Compound & Space group & Case & Method & Calculated smallest direct gap [eV] \\
\hline
In2NaCl3 & Immm, No. 71 & - & r2SCAN+rVV10 & 1.441 \\
SnSeS4 & P2/m, No. 10 & under 8 GPa pressure & PBE0 & 2.702 \\